| formula | space group | method | field gradient Vzz (V) [×10²¹ V/m²] | field gradient's asymmetry (V) | quadrupole coupling size (V) [MHz] | highest NQR line (V) [MHz] |
|---|---|---|---|---|---|---|
| Mn2VO5 (manganese vanadium oxide) | C2/c, no. 15 | r²SCAN+U | 2.47 | 0.27 | 3.10 | 0.660 |